chalcopyrite LiInTe2 (I-42d), +2.4% biaxial strain in the (110) plane | r2SCAN+D3(BJ) | lowest zone-center optical phonon frequency (negative if imaginary): 45.03 cm-1 | ⟨ε<sub>∞</sub>⟩: 6.442 | n<sub>avg</sub> (long-wavelength limit, mean over directions): 2.538
KNa<sub>2</sub>As (R3m, no. 160) | DFT (PBEsol) | lowest zone-center optical phonon frequency (negative if imaginary): 72.30 cm-1
MgB<sub>2</sub>SeS<sub>3</sub> (Cm, no. 8) | HSE06 hybrid DFT | lowest zone-center optical phonon frequency (negative if imaginary): 87.65 cm-1
YLuInF<sub>7</sub> (Amm2, no. 38) | DFT (PBEsol) | lowest zone-center optical phonon frequency (negative if imaginary): -62.90 cm-1 | ⟨ε<sub>∞</sub>⟩: 2.677 | n<sub>avg</sub> (long-wavelength limit, mean over directions): 1.636
HgIn<sub>4</sub>As<sub>4</sub>Se (R3m, no. 160) | SevenNet-l3i5+D3(BJ) (machine-learned potential) | lowest zone-center optical phonon frequency (negative if imaginary): 22.04 cm-1
Ta<sub>6</sub>PtSn (Pm-3, no. 200) | DFT (PBEsol) | lowest zone-center optical phonon frequency (negative if imaginary): 52.55 cm-1
BaPt (P6<sub>3</sub>/mmc, no. 194) | HSE03 | lowest zone-center optical phonon frequency (negative if imaginary): 55.29 cm-1
zinc silicate phase II | MACE-MPA-0 (machine-learned potential) | lowest zone-center optical phonon frequency (negative if imaginary): 101.7 cm-1
HfSnO<sub>4</sub> (Cmmm, no. 65), at p = 2.5 GPa | r2SCAN meta-GGA | lowest zone-center optical phonon frequency (negative if imaginary): 119.8 cm-1 | direction-averaged lattice contribution to the thermal conductivity at 300 K: 35.81 W/m-K | lattice thermal conductivity (κ<sub>xx</sub> + κ<sub>yy</sub> + κ<sub>zz</sub>)/3 at 300 K with one isotope per element: 36.54 W/m-K
MgCdInBi (Pmmm, no. 47), -0.8% [001] uniaxial strain | MACE-MPA-0 (machine-learned potential) (remark: doubtful: it relaxed to a cell whose proportions differ from the given one's by over 8%) | lowest zone-center optical phonon frequency (negative if imaginary): 25.07 cm-1
LiGaSSe (I212121) | r2SCAN meta-GGA | lowest zone-center optical phonon frequency (negative if imaginary): 90.69 cm-1
ordered FeAl<sub>1.5</sub>Ga<sub>0.5</sub> (C2, no. 5), (001) in-plane biaxial strain of -0.5% | r2SCAN meta-GGA | lowest zone-center optical phonon frequency (negative if imaginary): 116.9 cm-1
ordered CdBeS<sub>1.5</sub>Se<sub>0.5</sub> (R3m, no. 160), -1% [1-100] uniaxial strain | r2SCAN meta-GGA | lowest zone-center optical phonon frequency (negative if imaginary): 31.42 cm-1 | ⟨ε<sub>∞</sub>⟩: 5.467 | n<sub>avg</sub> (long-wavelength limit, mean over directions): 2.338
zinc silicon nitride (P3m1, no. 156), under uniaxial strain of +1.5% in the [11-20] direction, other dimensions fixed | DFT (PBEsol) | lowest zone-center optical phonon frequency (negative if imaginary): 163.0 cm-1
MgCu<sub>2</sub>Ga (P4/mmm, no. 123), [100], [001] shear strain component = +2.4% | DFT (PBEsol) | lowest zone-center optical phonon frequency (negative if imaginary): 85.16 cm-1
ordered YSc<sub>0.5</sub>In<sub>0.5</sub>N<sub>2</sub> (Cmmm, no. 65) | DFT (PBEsol) | lowest zone-center optical phonon frequency (negative if imaginary): 86.53 cm-1